Formula, Symmetry, System, Method, Remark, Result
Sr(OH)2·H2O, Pmc21, -, r²SCAN+rVV10, -, nearest neighbours (O–H) 0.97 Å; nearest neighbours (Sr–O) 2.60 Å
La12Si6Bi, Im-3, -, r2SCAN meta-GGA, -, states at Fermi level with spin-orbit coupling 0.83 per eV per atom
β-HfMo2O8, -, Pm dopant on a Hf site (PmHf), r²SCAN with HSE06 band edges, 4f levels left out, transition level above valence band (0/-1) 1.01 eV; transition level below conduction band (0/-1) 3.37 eV
Y8In2Ga, C2/m, -, r2SCAN meta-GGA, -, magnetisation 0.052 T; spin polarisation at Fermi level 0.0 %
Cd3HgS2Se2, R3m, +0.8% biaxial strain in the (11-20) plane, HSE06 hybrid DFT, -, lattice constant a 4.277 Å; lattice constant c 42.12 Å; density 5.717 g/cm³; mean distance to the nearest neighbour 2.599 Å; shortest distance from Cd to its first shell of neighbours 2.562 Å; longest distance from Cd to its first shell of neighbours 2.675 Å
MgVI6, R-3m, -, r²SCAN+U+rVV10, -, "sizes of spin moments (with spin-orbit coupling, V) 1.43 μB"
La3Cu2Zn, P4/mmm, -, r2SCAN meta-GGA, -, absorption of a small sphere in water (400 to 700 nm) 22 μm²/μm³; absorption of a small sphere in water (700 to 1350 nm) 6.6 μm²/μm³
NaLiNi(PO4)F, P2_1/c, -, r²SCAN+U, -, bulk over shear modulus 1.96; longitudinal sound speed 6.76 km/s; transverse sound speed 3.73 km/s; mean sound speed 4.16 km/s; Debye temperature 564 K; minimum lattice thermal conductivity 1.6 W/(m K)
trirutile ZnTa2O6, -, "Ni dopant on a Zn site (NiZn), 1 in 4", r2SCAN meta-GGA, -, net spin moment of the cell 2 μB; largest spin moment on one atom 1.693 μB
La4PdSeSO, P-1, -, MACE-MPA-0 (machine-learned potential), -, shear modulus (Hill average) 27.76 GPa; Young's modulus (Hill average) 73.41 GPa; highest zone-centre vibration of the computed cell 246.3 cm⁻¹; energy of mixing from La4PdSeS2 and La4PdSeO2 in the P2/m structure 38.93 meV/atom; Poisson's ratio (Hill average) 0.322; longitudinal speed of sound in a polycrystal 3.990 km/s
MnGeF6, Fm-3m, -, r²SCAN+U, -, mean spins with what they induce (Mn) 5 μB
MgWN2, R3m, -, HSE06 hybrid DFT, -, theoretical band gap 1.68 eV
VNiGa, I4mm, -, r2SCAN meta-GGA, -, colour CIELAB (L*) 78; colour CIELAB (a*) -1; colour CIELAB (b*) 1; colour CIELAB (C*) 2
Cr3GaN, P-4m2, -, r2SCAN meta-GGA, -, volume 12.5 Å³/atom
BaCaRu2O6, Pmn2_1, -, r2SCAN meta-GGA, "doubtful: a missing or small moment may come from starting with too little spin, or none", density of states within about 0.4 eV of the Fermi level 0.802 states/eV per atom
Pu2NBr3, C2/m, -, r²SCAN+rVV10, -, electron effective mass 17.00 m_e